Calculated properties

When monoclinic ordered Bi₂Te₂.₅S₀.₅ in Cm, #8 is calculated with r2SCAN+rVV10 shifted to the HSE06 gap, the calculated E_onset − Eg is 0.32 eV, the direct optical absorption onset E_onset at 10 μm⁻¹ is 1.50 eV, the optical absorption coefficient for vertical transitions at a wavelength of 589 nm is 80 per μm and the photovoltaic efficiency limit of a 0.5 μm film from direct optical transitions is 21.9 %.
When monoclinic NaZnAsSe₃ in P2₁/m, #11 is calculated with r2SCAN+rVV10 shifted to the HSE06 gap, the calculated E_onset − Eg is 0.28 eV, the direct optical absorption onset E_onset at 10 μm⁻¹ is 2.30 eV, the optical absorption coefficient for vertical transitions at a wavelength of 589 nm is 2.3 per μm and the photovoltaic efficiency limit of a 0.5 μm film from direct optical transitions is 18.6 %.
When monoclinic CsV₃O(PO₄)(P₂O₇)₂ in Cm, #8 is calculated with r2SCAN+U shifted to the HSE06 gap, the calculated E_onset − Eg is 0.21 eV, the direct optical absorption onset E_onset at 10 μm⁻¹ is 2.68 eV, the optical absorption coefficient for vertical transitions at a wavelength of 589 nm is 0.00 per μm and the photovoltaic efficiency limit of a 0.5 μm film from direct optical transitions is 8.6 %.
We ran r2SCAN+rVV10 shifted to the HSE06 gap on monoclinic ordered K₁.₅Na₀.₅PaTe₃ in C2/m, #12 and found that its calculated E_onset − Eg is 0.04 eV, its direct optical absorption onset E_onset at 10 μm⁻¹ is 3.78 eV, its optical absorption coefficient for vertical transitions at a wavelength of 589 nm is 0.00 per μm and its photovoltaic efficiency limit of a 0.5 μm film from direct optical transitions is 5.9 %.
When orthorhombic LiCuNpS₃ in Cmcm, #63 is calculated with r2SCAN shifted to the HSE06 gap, the calculated E_onset − Eg is 0.03 eV, the direct optical absorption onset E_onset at 10 μm⁻¹ is 2.23 eV, the optical absorption coefficient for vertical transitions at a wavelength of 589 nm is 5.0 per μm and the photovoltaic efficiency limit of a 0.5 μm film from direct optical transitions is 21.6 %.
When rhombohedral Pm₆IrO₁₂ in R3̄, #148 is calculated with r2SCAN shifted to the HSE06 gap (remark: 4f levels left out), the calculated E_onset − Eg is 0.09 eV, the direct optical absorption onset E_onset at 10 μm⁻¹ is 2.36 eV, the optical absorption coefficient for vertical transitions at a wavelength of 589 nm is 0.00 per μm and the photovoltaic efficiency limit of a 0.5 μm film from direct optical transitions is 17.5 %.
We ran r2SCAN+rVV10 shifted to the HSE06 gap on rhombohedral NaPuTeSe in R3m, #160 and found that its calculated E_onset − Eg is 0.31 eV, its direct optical absorption onset E_onset at 10 μm⁻¹ is 2.07 eV, its optical absorption coefficient for vertical transitions at a wavelength of 589 nm is 12 per μm and its photovoltaic efficiency limit of a 0.5 μm film from direct optical transitions is 22.7 %.
We ran r2SCAN shifted to the HSE06 gap on PbU2S5 in P21/c and found that its calculated E_onset − Eg is 0.01 eV, its direct optical absorption onset E_onset at 10 μm⁻¹ is 1.89 eV, its optical absorption coefficient for vertical transitions at a wavelength of 589 nm is 16 per μm and its photovoltaic efficiency limit of a 0.5 μm film from direct optical transitions is 25.1 %.